Calculated properties

With PBEsol, we obtain for orthorhombic Ni2CoMn (Pmmm, no. 47) (-1.5% biaxial strain in the (001) plane) a V/N of 10.4 Å³/atom. With r2SCAN, we obtain for hexagonal AuNiSr2P2 (P-6m2, no. 187) a Re(ε) at 633 nm of 5.0 and an imaginary relative permittivity (2nk) at 633 nm of 7.8. Calculations on tetragonal Li2NaN (I-4m2, no. 119) with WC yield a lowest optical phonon frequency at Γ (imaginary shown as negative) of 172.4 cm-1. With HSE06, we obtain for monoclinic RuLa4Se2S (P2/m, no. 10) a theoretical electronic band gap of 0.00 eV. With r2SCAN+U+rVV10, we obtain for RbMnVCl6 (C2) a mean Bader basin volume V_Bader of Rb of 28.6 Å³, a mean Bader basin volume V_Bader of Mn of 11.2 Å³, a mean Bader basin volume V_Bader of V of 9.4 Å³ and a mean Bader basin volume V_Bader of Cl of 31.2 Å³. With r2SCAN, we obtain for orthorhombic AuLaSi2 (Cmcm, no. 63) a density of electronic states at εF of 0.31 per eV per atom. Calculations on tetragonal NiV (P4/mmm, no. 123) (+0.5% uniaxial strain along [001]) with PBEsol yield a V/N of 11.4 Å³/atom. Calculations on tetragonal PaCs3Se8 (I-42m, no. 121) with r2SCAN+rVV10 yield a hull distance of 0.0 meV atom⁻¹, a cohesive energy per atom of 3.71 eV atom⁻¹, a mass density of 4.91 g cm⁻³ and a spin-orbit-corrected formation energy per atom of -1.149 eV atom⁻¹. Calculations on Ni2Si(001) on FeSi(110) with r2SCAN+rVV10 (remark: this method failed a lab check: work of separation) yield an interface separation energy of 4.20 J/m2. With r2SCAN, we obtain for triclinic In9B (P-1, no. 2) a ΔEf of 0.04 eV atom⁻¹. With r2SCAN+rVV10, we obtain for Hg2TeO4 (C2/c) a ⟨q_Bader⟩(Hg) of 0.64 e, a ⟨q_Bader⟩(Te) of 3.36 e and a ⟨q_Bader⟩(O) of -1.16 e. With HSEsol, we obtain for orthorhombic PdWNbZr (Immm, no. 71) (+2% uniaxial strain along [010]) a V/N of 16.9 Å³/atom. With optB88-vdW, we obtain for orthorhombic PdSbAs (Pmn21, no. 31) a V/N of 22.5 Å³/atom. Calculations on CaInMoF6 (P-31c) with r2SCAN+U shifted to the HSE06 gap yield a long-wavelength refractive index of 1.63, a high-frequency dielectric constant of 2.67, an index of refraction at 589 nm of 1.67, a static electronic birefringence of 0.021, a 589 nm birefringence of 0.022 and a reciprocal dispersive power of 21. With r2SCAN, we obtain for orthorhombic InPt6Sc5 (Immm, no. 71) a principal component of the electric field gradient at the indium site of -2.29 ×10²¹ V/m², an asymmetry parameter of the electric field gradient at In of 0.55, an In quadrupolar coupling magnitude of 42.8 MHz and a max. NQR freq. (In) of 6.95 MHz. Calculations on orthorhombic bismuth oxysulfide (Bi2O2S) (Pnnm, no. 58) with r2SCAN yield a lowest optical phonon frequency at Γ (imaginary shown as negative) of 17.53 cm-1.